Calculated properties

Crystal; Space group; Method; Total spin moment [μB/formula unit]
Y12Ru2Cu2Ag3; Immm; r²SCAN; 0.00
Ba4Ge2Te5Se3; P1; r2SCAN+rVV10; 0.00
Cs2BeI4; P21/m; r2SCAN+rVV10; 0.00
monoclinic Be2Ge2As3P; C2, monoclinic; r²SCAN; 0.00